{"formula": "zinc-blende BN (110) on a NiSi₂ (110) substrate", "xc": "r²SCAN+rVV10", "remark": "an idealized interface; this method failed its lab check", "reciprocal of the relaxed-ion interface capacitance per unit area [m²/F]": -4.3, "relaxed-ion interfacial contribution to the equivalent oxide thickness [Å]": -1.5}